Compound, Symmetry, Method, Result
CeAl2, Fd-3m, vdW-DF3-opt2, volume of the conventional unit cell 496.3 Å³; number of formula units Z 8
PdSb₂, Pnnm, vdW-DF2, volume of the conventional unit cell (6 atoms) 164.5 Å³
Y₂ZnCo₃, R-3m, GGA-PBEsol, "volume of the conventional unit cell (hexagonal axes, 18 atoms) 273.4 Å³"
Ba2PdAu3Ga4, P-4m2, GGA-PBEsol, volume of the conventional unit cell 217.3 Å³; number of formula units Z 1; volume per atom 21.73 Å³
ZrTaW₂C₄, C2/m, r²SCAN, volume of the conventional unit cell 178.9 Å³; number of formula units Z 2
Ag₂AuCu₅, Cmmm, MACE-MPA-0 (machine-learned potential), volume of the conventional unit cell 229.7 Å³; number of atoms in the cell 16
InGaN2, R3m, GFN1-xTB (tight binding), volume of the conventional unit cell (hexagonal axes) 179.2 Å³; number of atoms in the cell 12
CrAl₂Mo₂C₅, R3m, GGA-PBEsol, "volume of the conventional unit cell (hexagonal axes, 30 atoms) 286.2 Å³"